Computed values

Within r2SCAN meta-GGA, LaPt3Si2 (space group C2/m) is found to have a real part of the dielectric constant at a wavelength of 633 nm of -3.9 and an ε″(633 nm) of 14.

Sr$_{2}$Pt$_{3}$SnGe$_{4}$ (space group No. 115) was studied in r2SCAN meta-GGA, where its real part of the dielectric constant at a wavelength of 633 nm equals -2.7 and its ε″(633 nm) equals 16.

Within r2SCAN meta-GGA, Nb$_{2}$V$_{3}$Si (space group No. 194) is found to have a real part of the dielectric constant at a wavelength of 633 nm of -4.3 and an ε″(633 nm) of 31.

Nb$_{4}$Sn$_{2}$CN (space group No. 164) was studied in r2SCAN meta-GGA, where its real part of the dielectric constant at a wavelength of 633 nm equals -5.3 and its ε″(633 nm) equals 17.

Pd6In2Sb (space group P-62m) was studied in r2SCAN meta-GGA, where its real part of the dielectric constant at a wavelength of 633 nm equals -3.4 and its ε″(633 nm) equals 19.

Within r2SCAN meta-GGA, Zr6ZnGa (space group P4/mmm) is found to have a real part of the dielectric constant at a wavelength of 633 nm of -4.5 and an ε″(633 nm) of 23.

NbRuGa (space group No. 189) was studied in r2SCAN meta-GGA, where its real part of the dielectric constant at a wavelength of 633 nm equals 16 and its ε″(633 nm) equals 39.

Ca$_{3}$LaIn$_{2}$ (space group No. 26) was studied in r2SCAN meta-GGA, where its real part of the dielectric constant at a wavelength of 633 nm equals -5.7 and its ε″(633 nm) equals 15.

Within r2SCAN meta-GGA, KPt$_{5}$ (space group No. 191) is found to have a real part of the dielectric constant at a wavelength of 633 nm of -11 and an ε″(633 nm) of 20.

Within r2SCAN meta-GGA, Mg$_{2}$AgIn (space group No. 25) is found to have a real part of the dielectric constant at a wavelength of 633 nm of -23 and an ε″(633 nm) of 23.

Within r2SCAN meta-GGA, SrAg$_{2}$ZnGa (space group No. 44) is found to have a real part of the dielectric constant at a wavelength of 633 nm of -15 and an ε″(633 nm) of 16.

ordered Mg$_{3}$In$_{0.8}$Al$_{0.2}$ (space group No. 123) was studied in r2SCAN meta-GGA, where its real part of the dielectric constant at a wavelength of 633 nm equals -28 and its ε″(633 nm) equals 16.